Computed values

According to r2SCAN+rVV10, amorphous Al67Hf17La16 oxide (remark: a learned potential made the glass) has a volumetric mass density of 5.00 g cm⁻³. At the r2SCAN+rVV10 level, Mo2Ta2O11 [R-3m] shows a crystal density of 5.30 g cm⁻³, a decomposition energy ΔEd (compound minus competing phases) of 16 meV per atom and an energy of cohesion of 6.56 eV per atom. According to r2SCAN meta-GGA, ScBiO3 [R3c] has a crystal density of 7.29 g cm⁻³ and an energy of cohesion of 5.49 eV per atom. At the r2SCAN meta-GGA level, Zr3TiC2 [R3m] shows a crystal density of 5.88 g cm⁻³, a decomposition energy ΔEd (compound minus competing phases) of 56 meV per atom, an energy of cohesion of 6.85 eV per atom and a N(EF) of 0.55 per eV per atom. At the r2SCAN meta-GGA level, MgTi3O6 [R3] (no spin) shows a crystal density of 4.28 g cm⁻³, an energy of cohesion of 6.45 eV per atom and a N(EF) of 0.542 per eV per atom. According to DFT (PBEsol), Mg3BN3 [P63/mmc] has a crystal density of 2.40 g cm⁻³ and a decomposition energy ΔEd (compound minus competing phases) of 59 meV per atom. When it is measured, the density is 2.39 g/cm³ (hexagonal, Mg3BN3(I), low-pressure phase). At the r2SCAN meta-GGA level, FeCo3Si4 [R3] shows a crystal density of 6.70 g cm⁻³, a decomposition energy ΔEd (compound minus competing phases) of 10 meV per atom, an energy of cohesion of 5.12 eV per atom and a N(EF) of 0.23 per eV per atom. At the r2SCAN meta-GGA level, Ir2FeAl [Fm-3m] shows a crystal density of 14.3 g cm⁻³. According to r2SCAN meta-GGA, WTi4Sc3N8 [Cm] has a crystal density of 6.36 g cm⁻³, an energy of cohesion of 6.64 eV per atom and a N(EF) of 0.29 per eV per atom. At the r2SCAN meta-GGA level, amorphous Co73Ta12Si9P6 (remark: a learned potential made the glass; some cells are partly ordered) shows a volumetric mass density of 9.83 g cm⁻³. At the r2SCAN meta-GGA level, WC-type RuB shows a crystal density of 9.23 g cm⁻³, a decomposition energy ΔEd (compound minus competing phases) of -58 meV per atom, an energy of cohesion of 6.58 eV per atom and a N(EF) of 0.25 per eV per atom. At the r2SCAN+rVV10 level, Ta2TiSe4S2 [P3m1] shows a crystal density of 6.62 g cm⁻³. According to r2SCAN+rVV10, La2O3/Al2O3-doped HfO2 glass (14.8 mol% La2O3 and 8.6 mol% Al2O3) (remark: a learned potential made the glass) has a mass per unit volume of 7.785 g cm⁻³, a Young's modulus (Y) of 118.740 GPa, an average cation coordination number of 6.219, a mean bond distance of 2.181 Å and an energy of formation ΔEf of -3.691 eV per atom. According to r2SCAN+D4, Sb10S3 [R-3m] has a crystal density of 5.91 g cm⁻³ and a N(EF) of 0.08 per eV per atom. According to r2SCAN meta-GGA, Cu2Mg2Ba [I4/mmm] has a crystal density of 4.408 g cm⁻³, a ⟨dNN⟩ of 2.846 Å, an a-axis lattice constant of 4.399 Å, a length of lattice vector c of 12.19 Å and an average Cu-site bond length (5 nearest neighbors) of 2.766 Å. At the r2SCAN+rVV10 level, Rb3CuSe2 [R-3c] shows a crystal density of 3.56 g cm⁻³, a decomposition energy ΔEd (compound minus competing phases) of -4 meV per atom and an energy of cohesion of 3.04 eV per atom. According to revTPSS, CuBaAs [P213] has a crystal density of 6.22 g cm⁻³. According to r2SCAN meta-GGA, amorphous Fe75Ta16W9 (remark: a learned potential made the glass) has a mass per unit volume of 10.999 g cm⁻³, a mean coordination number ⟨r⟩ of 12.75, a mean bond distance of 2.674 Å and an energy of formation ΔEf of 0.182 eV per atom. At the r2SCAN meta-GGA level, NiSi3 [P21/m] shows a crystal density of 4.25 g cm⁻³, a decomposition energy ΔEd (compound minus competing phases) of 128 meV per atom, an energy of cohesion of 4.79 eV per atom and a N(EF) of 0.28 per eV per atom. At the r2SCAN+rVV10 level, amorphous As40Te33Se27 (remark: a learned potential made the glass) shows a volumetric mass density of 4.99 g cm⁻³. According to r2SCAN+rVV10, Te61Si39 glass (remark: a learned potential made the glass) has a volumetric mass density of 4.30 g cm⁻³. At the r2SCAN+rVV10 level, B2O3-Y2O3-Al2O3 glass (27 mol% Y2O3 and 8 mol% Al2O3, balance B2O3) (remark: a learned potential made the glass) shows a mass per unit volume of 3.288 g cm⁻³, a Young's modulus (Y) of 78.8 GPa, an average cation coordination number of 4.31, a mean bond distance of 1.844 Å and an energy of formation ΔEf of -2.99 eV per atom. According to r2SCAN meta-GGA, Zr0.7B0.3 glass (remark: a learned potential made the glass) has a volumetric mass density of 6.18 g cm⁻³. According to r2SCAN+U, TiPtCl6 [Fdd2] has a crystal density of 3.25 g cm⁻³ and a decomposition energy ΔEd (compound minus competing phases) of 43 meV per atom.